ZnCd₃Te₄ in P-43m, No. 215 by LDA → unit cell volume (8 atoms) 252.1 Å³
Ga₃AlSe₄ in P6₃mc, No. 186 by r2SCAN+D4 → volume of the conventional unit cell (16 atoms) 396.2 Å³
BaZnF₄ in Cmc2₁, No. 36 by r2SCAN+D3 → unit cell volume 350.9 Å³, number of formula units Z 4, volume per atom 14.62 Å³
β′-TaRu by PBE → cell volume V 32.10 Å³, number of atoms in the cell 2
ZrNiAl in P63/mmc by r²SCAN → volume of the conventional unit cell 94.57 Å³, number of atoms in the cell 6, volume per atom 15.76 Å³
CaYLi2Sn2 in P-3m1 by r2SCAN+D3(BJ) → unit cell volume (Z = 1) 142.9 Å³, volume per atom 23.82 Å³
ZrSc2Pt3In3 in Amm2 by r²SCAN → conventional cell volume (18 atoms) 349.0 Å³, volume per atom 19.39 Å³
PdTe₂ in Pnnm, No. 58 by optB88-vdW → unit cell volume (Z = 2) 164.0 Å³